First-principles data

formula & symmetry & theory & result \\
\hline
PtPdIn$_{4}$ & P4/mmm & PET-OMat-S (machine-learned potential) & cell volume V (6 atoms) 135.7 Å³; volume per atom 22.62 Å³ \\
gamma′-gallium(II) selenide & - & SCAN+rVV10 & volume of the conventional unit cell (hexagonal axes) 297.4 Å³; number of atoms in the cell 12; volume per atom 24.78 Å³ \\
Li3YIn4 & R-3m & r2SCAN & volume of the unit cell (hexagonal axes, 24 atoms) 514.1 Å³ \\
CsKAgAs & Ama2 & r2SCAN & conventional cell volume (Z = 4) 541.6 Å³ \\
La4Pb2O & I4/mmm & PBEsol & cell volume V 407.1 Å³; number of atoms in the cell 14; volume per atom 29.08 Å³ \\
Au$_{2}$CuPSe$_{4}$ & I$\bar{4}$ & MACE-MPA-0 (machine-learned potential) & cell volume V (Z = 2) 379.0 Å³ \\
Ni2Co3RuSi4 & P2/m & r2SCAN & unit cell volume (10 atoms) 119.1 Å³ \\
Cd5SSe4 & R3m & LDA & unit cell volume (hexagonal axes) 802.7 Å³; number of formula units Z 3 \\
rock-salt yttrium arsenide & Fm$\bar{3}$m & MACE-MPA-0 (machine-learned potential) & unit cell volume 199.6 Å³; number of formula units Z 4 \\
NaMg$_{14}$Ta & P$\bar{6}$m2 & PBEsol & cell volume 352.8 Å³; number of formula units Z 1 \\
HfNbNi$_{2}$Si$_{4}$ & P4mm & MACE-MPA-0 (machine-learned potential) & conventional cell volume (8 atoms) 116.2 Å³ \\
In$_{4}$Al$_{3}$NAs$_{6}$ & R3m & r2SCAN & volume of the conventional unit cell (hexagonal axes, Z = 3) 1011 Å³ \\